Calculations on hexagonal Y$_{2}$InC (space group No. 194) with DFT-PBEsol (remark: without LO-TO splitting) yield a highest Γ-point phonon frequency of 444 1/cm.
With SevenNet-l3i5 (machine-learned potential), we obtain for hexagonal HfAuAl (space group No. 194) (in the unit cell of NbAuAl) (remark: without LO-TO splitting) a highest Γ-point phonon frequency of 280 1/cm.
With DFT-r2SCAN, we obtain for orthorhombic Ca$_{2}$PtAu (space group No. 38) (-1.2% strain applied along the [100] axis) (remark: without LO-TO splitting) a highest Γ-point phonon frequency of 206 1/cm.
Calculations on triclinic PbFe$_{4}$As$_{10}$O$_{22}$ (space group No. 2) (under biaxial strain of -0.5% in the (001) plane) with rVV10 (remark: not the ground state; without LO-TO splitting) yield a highest Γ-point phonon frequency of 726 1/cm.
Calculations on trigonal PdAuCoSn$_{2}$ (space group No. 156) with DFT-r2SCAN (remark: without LO-TO splitting) yield a highest Γ-point phonon frequency of 212 1/cm.
With DFT-HSE06, we obtain for tetragonal ZnIn$_{2}$Se$_{4}$ (space group No. 111) (remark: without LO-TO splitting) a highest Γ-point phonon frequency of 216 1/cm.
With SevenNet-0 (machine-learned potential), we obtain for rhombohedral Sc$_{4}$AgNi$_{2}$Zn (space group No. 166) (remark: without LO-TO splitting) a highest Γ-point phonon frequency of 195 1/cm.
Calculations on tetragonal VPd$_{2}$Pt (space group No. 123) (under biaxial strain of -1.6% in the (100) plane) with DFT-HSE06 (remark: without LO-TO splitting) yield a highest Γ-point phonon frequency of 226 1/cm.